Calculated properties

* ZnCuCa2 (space group P4/mmm, #123): r²SCAN wavelength at the reflectance minimum 460 nm, reflectance at the dip minimum 43 %
* Ga2CuCr (space group P4/mmm, #123): r²SCAN wavelength at the reflectance minimum 720 nm, reflectance at the dip minimum 52 %
* AuPdYSi2 (space group I-4m2, #119): r²SCAN wavelength at the reflectance minimum 480 nm, reflectance at the dip minimum 41 %
* Al2Rh4TiSc (space group P4/mmm, #123): r²SCAN wavelength at the reflectance minimum 500 nm, reflectance at the dip minimum 33 %
* AuCo2Si4 (space group R-3m, #166): r²SCAN wavelength at the reflectance minimum 490 nm, reflectance at the dip minimum 36 %
* LuPo (space group Fm-3m, #225): r2SCAN+rVV10 wavelength at the reflectance minimum 490 nm, reflectance at the dip minimum 8 %
* Ni2LaBaGe4 (space group Amm2, #38): r²SCAN wavelength at the reflectance minimum 500 nm, reflectance at the dip minimum 40 %
* Ca2Pd4Ge3Bi (space group P-4m2, #115): r²SCAN wavelength at the reflectance minimum 420 nm, reflectance at the dip minimum 27 %
* SnNiLa (space group C2/m, #12): r²SCAN wavelength at the reflectance minimum 430 nm, reflectance at the dip minimum 42 %
* AuCu4Sr2As3 (space group P-4m2, #115): r²SCAN wavelength at the reflectance minimum 520 nm, reflectance at the dip minimum 35 %
* InAgY4 (space group P4/mmm, #123): r²SCAN wavelength at the reflectance minimum 580 nm, reflectance at the dip minimum 46 %
* V5Si3N (space group P6_3/mcm, #193): r²SCAN wavelength at the reflectance minimum 400 nm, reflectance at the dip minimum 42 %
* Rh2TiSc (space group P4/mmm, #123): r²SCAN wavelength at the reflectance minimum 490 nm, reflectance at the dip minimum 41 %
* Au4Sr3Sb4 (space group Immm, #71): r2SCAN+rVV10 wavelength at the reflectance minimum 410 nm, reflectance at the dip minimum 41 %
* Ti4Rh5Cu (space group P4/mmm): r²SCAN wavelength at the reflectance minimum 700 nm, reflectance at the dip minimum 50 %
* ScBiS2 (space group R-3m, #166): r²SCAN wavelength at the reflectance minimum 740 nm, reflectance at the dip minimum 26 %
* Ni3Sn2Se2 (space group R-3m): r²SCAN wavelength at the reflectance minimum 450 nm, reflectance at the dip minimum 45 %
* Bi2YO4Te (space group P4/mmm, #123): r²SCAN wavelength at the reflectance minimum 580 nm, reflectance at the dip minimum 12 %
* InNbZr2 (space group P4/mmm, #123): r²SCAN wavelength at the reflectance minimum 620 nm, reflectance at the dip minimum 46 %
* La2Ir3PtSi4 (space group P-4m2): r²SCAN wavelength at the reflectance minimum 450 nm, reflectance at the dip minimum 36 %
* Os4NdAs12 (space group Im-3, #204): r²SCAN wavelength at the reflectance minimum 530 nm, reflectance at the dip minimum 43 %
* Au2NaCs2 (space group C2/c, #15): r²SCAN wavelength at the reflectance minimum 510 nm, reflectance at the dip minimum 20 %
* Ba2MgAg3Zn4 (space group P-4m2): r²SCAN wavelength at the reflectance minimum 440 nm, reflectance at the dip minimum 60 %
* Cu6YLa5 (space group Immm, #71): r²SCAN wavelength at the reflectance minimum 560 nm, reflectance at the dip minimum 46 %
* InY2Si2 (space group P4/mbm, #127): r²SCAN wavelength at the reflectance minimum 520 nm, reflectance at the dip minimum 50 %
* SnTiSc2C (space group P4/mmm, #123): r²SCAN wavelength at the reflectance minimum 480 nm, reflectance at the dip minimum 44 %
* Co3GaN (space group Pm-3m): r²SCAN wavelength at the reflectance minimum 420 nm, reflectance at the dip minimum 38 %
* Sn4PdCo (space group R-3m, #166): r²SCAN wavelength at the reflectance minimum 520 nm, reflectance at the dip minimum 49 %
* La3YCu4 (space group P4/mmm): r²SCAN wavelength at the reflectance minimum 560 nm, reflectance at the dip minimum 45 %
* VMo2Cr (space group Fm-3m): r²SCAN wavelength at the reflectance minimum 420 nm, reflectance at the dip minimum 57 %
* CrO2 (space group Pnma): r2SCAN+U wavelength at the reflectance minimum 550 nm, reflectance at the dip minimum 9 %
* In4Pt (space group P4/mmm, #123): r²SCAN wavelength at the reflectance minimum 610 nm, reflectance at the dip minimum 62 %